According to DFT-r2SCAN, Heusler Co₂MnSn has a ρ_calc of 9.19 g/cm³, a cohesive energy of 4.12 eV/atom and a DOS at the Fermi level of 0.38 per eV per atom.

At the DFT-r2SCAN level, hexagonal YZr₂Al₆ [P6/mmm, #191] shows a ρ_calc of 4.253 g/cm³, a mean nearest-neighbor separation of 2.707 Å, a lattice constant a of 7.728 Å, a cell length c of 3.270 Å and a mean Zr-site bond distance (CN = 14) of 3.075 Å.

At the r2SCAN+rVV10 level, a-Ge₁₄Sb₂₀Te₁₆Se₅₀ (remark: a learned potential made the glass) shows a density d of 4.90 g/cm³.

At the r2SCAN+rVV10 level, rock-salt BaSe [Fm-3m] shows a ρ_calc of 4.98 g/cm³, a signed distance to the hull of all other phases (positive above) of -340 meV/atom and a cohesive energy of 4.86 eV/atom. In experiments on it, the density is 5.02 g/cm³ (cubic, 298 K) and the cohesive energy is 800 kJ/mol (heats of formation).